Calculations on Mg on Sm's site in Sm2Ti2O5S2 in I4/mmm with r²SCAN with HSE06 band edges (remark: further charges may be stable; 4f levels left out) yield a (−1/0) defect level below the bottom of the conduction band of 1.69 eV.

Calculations on a nickel-for-gallium substitution in Bi25GaO39 in P1, No. 1 with r²SCAN with HSE06 band edges yield a (+2/+3) defect level below the bottom of the conduction band of 3.29 eV, a (+1/+2) defect level above the top of the valence band of 0.69 eV, a (+1/+2) defect level below the bottom of the conduction band of 2.74 eV, a (0/+1) defect level above the top of the valence band of 0.84 eV and a (0/+1) defect level below the bottom of the conduction band of 2.59 eV.

With HSE06, we obtain for a sodium interstitial defect in GaAs (gallium(III) arsenide) a (0/+1) defect level below the bottom of the conduction band of 0.00 eV.

With r²SCAN+rVV10 with HSE06 band edges, we obtain for a chlorine-for-oxygen substitution in Hg2GeO4 in Fddd, No. 70 a (0/+1) defect level below the bottom of the conduction band of 0.04 eV.

Calculations on an aluminum-for-carbon substitution in SiC (silicon carbide) in P3m1, No. 156 (1c site (2/3, 1/3, 0.95)) with HSE06 (remark: further charges may be stable) yield a (+2/+3) defect level below the bottom of the conduction band of 2.15 eV, a (+1/+2) defect level above the top of the valence band of 0.79 eV, a (+1/+2) defect level below the bottom of the conduction band of 1.85 eV, a (0/+1) defect level above the top of the valence band of 1.28 eV and a (0/+1) defect level below the bottom of the conduction band of 1.35 eV.

With HSE06, we obtain for a vacancy on the cadmium sublattice in Cd4Te3Se in R3m, No. 160 (Wyckoff site 3a, x = 0, y = 0, z = 0.49) a (0/+2) defect level below the bottom of the conduction band of 1.12 eV.

With DD-RSH-CAM, we obtain for a vanadium-for-gallium substitution in Na2Ga2GeO6 in C2/m, No. 12 a (+1/+2) defect level below the bottom of the conduction band of 6.33 eV, a (0/+1) defect level above the top of the valence band of 3.18 eV, a (0/+1) defect level below the bottom of the conduction band of 3.99 eV and a (−1/0) defect level above the top of the valence band of 5.95 eV.

With r²SCAN with HSE06 band edges, we obtain for a tantalum-for-molybdenum substitution in Cu2MoO4 in Fddd, No. 70 a (−1/0) defect level below the bottom of the conduction band of 2.40 eV.